DFT results

We ran r2SCAN meta-GGA on KBrF5 (C2/c, monoclinic) and found that its E_hull is 96 meV per atom, its crystal binding energy relative to isolated atoms is 2.49 eV/atom, its electronic DOS g(E_F) is 0.006 per eV per atom, its γ_bare is 0.098 mJ/(mol K²) and its ρ_calc is 3.21 g/cm^3.
We ran PBEsol+DMFT on Co5Sb4 (I4/m, tetragonal) and found that its electronic specific heat coefficient C_el/T is 41.787 mJ/(mol K²).
We ran r2SCAN meta-GGA on Ca3Pd5Ga6 (Pmmn) and found that its E_hull is 24 meV per atom, its crystal binding energy relative to isolated atoms is 3.86 eV/atom, its electronic DOS g(E_F) is 0.47 per eV per atom, its γ_bare is 15.5 mJ/(mol K²) and its ρ_calc is 6.96 g/cm^3.
When AgPdV2S4 (P-3m1) is calculated with r2SCAN meta-GGA, the E_hull is 78 meV per atom, the crystal binding energy relative to isolated atoms is 4.33 eV/atom, the electronic DOS g(E_F) is 0.44 per eV per atom, the γ_bare is 8.32 mJ/(mol K²) and the ρ_calc is 5.54 g/cm^3.
We ran r2SCAN meta-GGA on LaCu4Zn8 (I4/mmm, tetragonal) and found that its E_hull is 47 meV per atom, its crystal binding energy relative to isolated atoms is 2.61 eV/atom, its electronic DOS g(E_F) is 0.43 per eV per atom, its γ_bare is 13.3 mJ/(mol K²) and its ρ_calc is 7.90 g/cm^3.
When ordered Hf2CTe0.5S0.5 (P-6m2, hexagonal) is calculated with r2SCAN meta-GGA, the E_hull is 26 meV per atom, the crystal binding energy relative to isolated atoms is 6.94 eV/atom, the electronic DOS g(E_F) is 0.17 per eV per atom, the γ_bare is 1.56 mJ/(mol K²), the ρ_calc is 11.51 g/cm^3 and the SOC-corrected formation energy is -1.197 eV/atom.
We ran r2SCAN meta-GGA on ScCu8 (I4/mmm, tetragonal) and found that its E_hull is 90 meV per atom, its crystal binding energy relative to isolated atoms is 3.93 eV/atom, its electronic DOS g(E_F) is 0.36 per eV per atom, its γ_bare is 7.65 mJ/(mol K²) and its ρ_calc is 8.14 g/cm^3.
We ran r2SCAN+rVV10 on Y8IrS3 (P63mc, hexagonal) and found that its E_hull is 89 meV per atom, its crystal binding energy relative to isolated atoms is 5.56 eV/atom, its electronic DOS g(E_F) is 0.35 per eV per atom, its γ_bare is 10.1 mJ/(mol K²), its ρ_calc is 5.14 g/cm^3 and its SOC-corrected formation energy is -1.258 eV/atom.
We ran r2SCAN meta-GGA on CrCoIr2 (Cmcm, orthorhombic) and found that its E_hull is 49 meV per atom, its crystal binding energy relative to isolated atoms is 5.75 eV/atom, its electronic DOS g(E_F) is 0.63 per eV per atom, its γ_bare is 5.96 mJ/(mol K²), its ρ_calc is 15.7 g/cm^3 and its SOC-corrected formation energy is -0.140 eV/atom.
When BaAl2S4 (barium aluminum sulfide) (Cccm, orthorhombic) is calculated with r2SCAN+rVV10, the S_vib(50 K) is 21.0 J/(mol K), the S_vib(100 K) is 62.3 J/(mol K), the S_vib(200 K) is 136.5 J/(mol K), the S_vib(298 K) is 193.2 J/(mol K), the S_vib(600 K) is 305.9 J/(mol K) and the S_vib(1000 K) is 392.7 J/(mol K).
We ran r2SCAN meta-GGA on tetragonal strontium molybdate(VI) (SrMoO4) and found that its S_vib(50 K) is 10.8 J/(mol K), its S_vib(100 K) is 39.0 J/(mol K), its S_vib(200 K) is 93.0 J/(mol K), its S_vib(298 K) is 135.0 J/(mol K), its S_vib(600 K) is 223.8 J/(mol K) and its S_vib(1000 K) is 295.8 J/(mol K). In the lab, it shows a standard entropy of 30.8 cal/(mol K) (298 K).
When Ta5Ga2Ge (I4/mcm, tetragonal) is calculated with r2SCAN meta-GGA, the E_hull is 43 meV per atom, the crystal binding energy relative to isolated atoms is 6.51 eV/atom, the electronic DOS g(E_F) is 0.56 per eV per atom, the γ_bare is 10.64 mJ/(mol K²), the ρ_calc is 14 g/cm^3 and the SOC-corrected formation energy is -0.352 eV/atom.
We ran r2SCAN meta-GGA on UPtGe (Imm2, orthorhombic) and found that its E_hull is 0.0 meV per atom, its crystal binding energy relative to isolated atoms is 5.88 eV/atom, its electronic DOS g(E_F) is 0.47 per eV per atom, its γ_bare is 3.33 mJ/(mol K²), its ρ_calc is 13.96 g/cm^3 and its SOC-corrected formation energy is -0.868 eV/atom.
When RhZn2Al6 (P-62m) is calculated with r2SCAN meta-GGA, the E_hull is 71 meV per atom, the crystal binding energy relative to isolated atoms is 3.57 eV/atom, the electronic DOS g(E_F) is 0.31 per eV per atom, the γ_bare is 6.57 mJ/(mol K²) and the ρ_calc is 4.78 g/cm^3.
When B20 cobalt monosilicide (P213, cubic) is calculated with PBEsol+DMFT at 600 K with a fixed double counting, paramagnetic, the calculated paramagnetic-phase band gap from dynamical mean-field theory is 0.0 eV, the DFT+DMFT mass enhancement factor is 1.31, the DMFT Sommerfeld coefficient per mole of formula units is 1.0 mJ/(mol K²), the largest instantaneous local magnetic moment along one axis from DMFT is 1.32 Bohr magnetons and the largest long-lived local moment of the paramagnet along a single axis from dynamical mean-field theory is 0.09 Bohr magnetons. In experiments on it, the Sommerfeld coefficient is 1.3 mJ/(mol K²).
When Y5ZnAl4 (P4/mmm, tetragonal) is calculated with r2SCAN meta-GGA, the E_hull is 26 meV per atom, the crystal binding energy relative to isolated atoms is 4.08 eV/atom, the electronic DOS g(E_F) is 0.40 per eV per atom, the γ_bare is 9.3 mJ/(mol K²) and the ρ_calc is 4.41 g/cm^3.
When CrZrS2Br2 (Pmm2, orthorhombic) is calculated with r2SCAN+rVV10, the E_hull is 45 meV per atom, the crystal binding energy relative to isolated atoms is 4.53 eV/atom, the electronic DOS g(E_F) is 0.30 per eV per atom, the γ_bare is 4.26 mJ/(mol K²) and the ρ_calc is 4.35 g/cm^3.
When VAl28 (I-43m, cubic) is calculated with r2SCAN meta-GGA, the E_hull is 103 meV per atom, the crystal binding energy relative to isolated atoms is 3.57 eV/atom, the electronic DOS g(E_F) is 0.44 per eV per atom, the γ_bare is 30.2 mJ/(mol K²) and the ρ_calc is 2.84 g/cm^3.
When MnGe2Te4 (R-3m, rhombohedral) is calculated with r2SCAN+rVV10, the heat capacity at 50 K and constant volume is 83.3 J/(mol K), the heat capacity at 100 K and constant volume is 137.2 J/(mol K), the heat capacity at 200 K and constant volume is 163.1 J/(mol K), the heat capacity at 298 K and constant volume is 169.4 J/(mol K), the heat capacity at 600 K and constant volume is 173.6 J/(mol K) and the heat capacity at 1000 K and constant volume is 174.3 J/(mol K).
We ran r2SCAN meta-GGA on V12CoGa3 (Pmmm, orthorhombic) and found that its E_hull is 36 meV per atom, its crystal binding energy relative to isolated atoms is 4.54 eV/atom, its electronic DOS g(E_F) is 1.07 per eV per atom, its γ_bare is 40.3 mJ/(mol K²) and its ρ_calc is 6.94 g/cm^3.
We ran r2SCAN+rVV10 on amorphous Ge32Se63S5 (remark: a learned potential made the glass) and found that its vibrational entropy at 300 K is 4.67 k_B per atom and its zero-point energy per atom is 29.9 meV per atom.
We ran r2SCAN meta-GGA on Ba3In8Ge3 (Immm, orthorhombic) and found that its E_hull is 128 meV per atom, its crystal binding energy relative to isolated atoms is 3.01 eV/atom, its electronic DOS g(E_F) is 0.42 per eV per atom, its γ_bare is 13.7 mJ/(mol K²) and its ρ_calc is 6.45 g/cm^3.
We ran r2SCAN meta-GGA on BaRhAl6 (P4/mmm, tetragonal) and found that its E_hull is 82 meV per atom, its crystal binding energy relative to isolated atoms is 4.07 eV/atom, its electronic DOS g(E_F) is 0.36 per eV per atom, its γ_bare is 6.80 mJ/(mol K²) and its ρ_calc is 4.08 g/cm^3.
When Ti2PdCu2Zn2 (R-3m) is calculated with r2SCAN meta-GGA, the E_hull is 82 meV per atom, the crystal binding energy relative to isolated atoms is 3.71 eV/atom, the electronic DOS g(E_F) is 0.31 per eV per atom, the γ_bare is 5.11 mJ/(mol K²) and the ρ_calc is 7.86 g/cm^3.